| Formula | Symmetry | System | Theory | Result |
|---|---|---|---|---|
| tetragonal titanium diantimonide | I4/mcm | - | HSE06 + spin-orbit coupling | undoped Seebeck coefficient (a, 300 K) -9 μV/K; undoped Seebeck coefficient (a, 600 K) -14 μV/K; undoped Seebeck coefficient (a, 900 K) -14 μV/K; undoped Seebeck coefficient (c, 300 K) -34 μV/K; undoped Seebeck coefficient (c, 600 K) -56 μV/K; undoped Seebeck coefficient (c, 900 K) -54 μV/K |
| tetragonal TaTi₂Ru₃ | P4/mmm | - | DFT-PBEsol | density of states within about 0.2 eV of the Fermi level 0.596 states/eV per atom; shear modulus (Hill average) 102.9 GPa; Young's modulus (Hill average) 270.8 GPa; elastic constant C11 391.0 GPa; elastic constant C12 151.0 GPa; elastic constant C13 178.6 GPa |
| orthorhombic Li₂Ca₂SiTe | Pmc2₁ | - | DFT (r2SCAN) | shear modulus 26 GPa; Young's modulus 61 GPa |
| tetragonal Sc₂AuSn | I4/mmm | - | DFT (r2SCAN) | resistivity times mean free path along worst axis 19.4 ×10⁻¹⁶ Ω m² |
| rhombohedral CsCmTe₂ | R3̄m | - | r2SCAN+rVV10 shifted to the HSE06 gap | refractive index at long wavelengths 2.52; electronic permittivity 6.35; refractive index at 589 nm 2.92; birefringence at long wavelengths 0.159; birefringence at 589 nm 0.488; onset of direct absorption at 1 per μm 2.16 eV |
| orthorhombic Ni₃Pt₂Cu₃ | Pmmm | - | DFT (r2SCAN) | site moments (Pt) 0.19 μB |
| monoclinic LaSc₅Sb₆ | C2/m | - | r2SCAN+rVV10 | field gradient Vzz (La) 0.51 ×10²¹ V/m²; field gradient's asymmetry (La) 0.76; quadrupole coupling size (La) 2.55 MHz; highest NQR line (La) 0.513 MHz |
| monoclinic La₃Zn₂As₆ | C2/m | - | DFT (r2SCAN) | states at the Fermi level 0.10 per eV per atom |
| triclinic Ag₄Ga₂Al | P1̄ | - | DFT (r2SCAN) | field gradient Vzz (Ga) 3.78 ×10²¹ V/m²; field gradient's asymmetry (Ga) 0.46; quadrupole coupling size (Ga) 15.6 MHz; highest NQR line (Ga) 8.09 MHz; field gradient Vzz (Al) -1.15 ×10²¹ V/m²; field gradient's asymmetry (Al) 0.84 |
| 2H-tungsten diselenide | - | Nb–vacancy defect pair (Nb_{W}–V_{W}) | DFT (r2SCAN) | transition level above valence band (0/-1) 0.18 eV; transition level above valence band (-1/-2) 0.68 eV; transition level above valence band (-2/-3) 1.08 eV |
| monoclinic Au₆Ga₂Sb | C2/m | - | DFT (r2SCAN) | interband ε2 (3 eV) 8.6; interband ε2 (5 eV) 5.3 |
| NaBa2SrTi2Ta2O12 | R-3m | - | G0W0@r2SCAN | narrowing of the bands at the Fermi level by G0W0 from r2SCAN 8 %; occupied bandwidth by G0W0 from r2SCAN 0.34 eV; quasiparticle weight Z at the Fermi level by G0W0 from r2SCAN 0.56 |
| NaNp2F8 | C2/m | - | DFT (r2SCAN) | formation energy -3.92 eV/atom |
| orthorhombic BaSnZnSb₂ | Cmc2₁ | at 2 GPa | hybrid DFT (HSE06) | density of states within about 0.2 eV of the Fermi level 0.096 states/eV per atom |
| columbite titania | - | hole transport | HSE06 + spin-orbit coupling | highest power factor over relaxation time (300 K) 14 ×10¹⁰ W/(m K² s); highest power factor over relaxation time (600 K) 41 ×10¹⁰ W/(m K² s); highest power factor over relaxation time (900 K) 61 ×10¹⁰ W/(m K² s) |
| monoclinic BaPt₂Sn₂ | P2₁/m | - | DFT (r2SCAN) | shear modulus 26 GPa; Young's modulus 72 GPa |